Sr<sub>2</sub>Ni<sub>3</sub>PdGe<sub>4</sub> (P-4m2)
functional: r2SCAN
remark: metallic, and in good metals electrons carry most of the heat
bulk/shear modulus ratio: 2.16
longitudinal acoustic velocity: 4.66 km/s
transverse sound velocity: 2.49 km/s
average sound velocity: 2.78 km/s
characteristic Debye temperature Θ: 317 K
κ<sub>L</sub>,min: 0.79 W/mK

Ba<sub>2</sub>Pd<sub>6</sub>SnB (R-3m)
functional: r2SCAN
remark: metallic, and in good metals electrons carry most of the heat
bulk/shear modulus ratio: 3.68
longitudinal acoustic velocity: 3.79 km/s
transverse sound velocity: 1.69 km/s
average sound velocity: 1.91 km/s
characteristic Debye temperature Θ: 208 K
κ<sub>L</sub>,min: 0.53 W/mK

RbOH·H2O (Cmc21)
functional: r2SCAN
bulk/shear modulus ratio: 2.24
longitudinal acoustic velocity: 3.70 km/s
transverse sound velocity: 1.96 km/s
average sound velocity: 2.19 km/s
characteristic Debye temperature Θ: 289 K
κ<sub>L</sub>,min: 0.83 W/mK

PrRh₄B₄ (P4₂/nmc)
functional: r2SCAN
remark: metallic, and in good metals electrons carry most of the heat
bulk/shear modulus ratio: 2.33
longitudinal acoustic velocity: 6.34 km/s
transverse sound velocity: 3.31 km/s
average sound velocity: 3.70 km/s
characteristic Debye temperature Θ: 482 K
κ<sub>L</sub>,min: 1.4 W/mK

HoOs2Si2 (I4/mmm)
functional: r2SCAN
remark: metallic, and in good metals electrons carry most of the heat
bulk/shear modulus ratio: 2.00
longitudinal acoustic velocity: 5.01 km/s
transverse sound velocity: 2.74 km/s
average sound velocity: 3.06 km/s
characteristic Debye temperature Θ: 358 K
κ<sub>L</sub>,min: 0.90 W/mK

wittichenite (BiCu<sub>3</sub>S<sub>3</sub>)
functional: r2SCAN
bulk/shear modulus ratio: 2.98
longitudinal acoustic velocity: 3.17 km/s
transverse sound velocity: 1.53 km/s
average sound velocity: 1.72 km/s
characteristic Debye temperature Θ: 191 K
κ<sub>L</sub>,min: 0.48 W/mK

Pt<sub>2</sub>AgIn<sub>4</sub> (R-3m)
functional: r2SCAN
remark: metallic, and in good metals electrons carry most of the heat
bulk/shear modulus ratio: 4.20
longitudinal acoustic velocity: 3.26 km/s
transverse sound velocity: 1.39 km/s
average sound velocity: 1.57 km/s
characteristic Debye temperature Θ: 166 K
κ<sub>L</sub>,min: 0.43 W/mK

Y<sub>3</sub>Mg<sub>3</sub>AgGa<sub>2</sub> (P-62m)
functional: r2SCAN
remark: metallic, and in good metals electrons carry most of the heat
bulk/shear modulus ratio: 1.51
longitudinal acoustic velocity: 5.05 km/s
transverse sound velocity: 2.99 km/s
average sound velocity: 3.32 km/s
characteristic Debye temperature Θ: 348 K
κ<sub>L</sub>,min: 0.77 W/mK

Y<sub>6</sub>PdSe<sub>5</sub> (C2/m)
functional: r2SCAN
remark: metallic, and in good metals electrons carry most of the heat
bulk/shear modulus ratio: 1.66
longitudinal acoustic velocity: 4.69 km/s
transverse sound velocity: 2.71 km/s
average sound velocity: 3.01 km/s
characteristic Debye temperature Θ: 310 K
κ<sub>L</sub>,min: 0.67 W/mK

BaLa<sub>2</sub>Se<sub>4</sub> (Cmcm)
functional: r2SCAN+rVV10
bulk/shear modulus ratio: 2.36
longitudinal acoustic velocity: 3.85 km/s
transverse sound velocity: 2.00 km/s
average sound velocity: 2.24 km/s
characteristic Debye temperature Θ: 209 K
κ<sub>L</sub>,min: 0.43 W/mK

Sc<sub>5</sub>GeTe<sub>5</sub> (C2/m)
functional: r2SCAN+rVV10
remark: metallic, and in good metals electrons carry most of the heat
bulk/shear modulus ratio: 1.49
longitudinal acoustic velocity: 4.60 km/s
transverse sound velocity: 2.73 km/s
average sound velocity: 3.03 km/s
characteristic Debye temperature Θ: 303 K
κ<sub>L</sub>,min: 0.63 W/mK

KYP<sub>4</sub>O<sub>12</sub> (C2/c)
functional: r2SCAN
bulk/shear modulus ratio: 1.19
longitudinal acoustic velocity: 5.07 km/s
transverse sound velocity: 3.19 km/s
average sound velocity: 3.51 km/s
characteristic Debye temperature Θ: 444 K
κ<sub>L</sub>,min: 1.2 W/mK